crystal & symmetry & method & result \\
\hline
Ta$_{3}$V$_{5}$O$_{20}$ & P1, triclinic & r2SCAN+U & electronic permittivity 4.76; lowest optical vibration 42 cm⁻¹; highest vibration at Γ, with the longitudinal shift 1066 cm⁻¹; largest principal refractive index 2.22; largest principal Born charge of V 9.88 e \\
InGaTe$_{3}$ & Cc, monoclinic & r2SCAN and r2SCAN+rVV10 & electronic permittivity 9.61; ionic permittivity 3.70; refractive index 3.10; birefringence 0.172; reflectance below the gap 0.262; electronic polarisability 29.7 Å³ per formula unit \\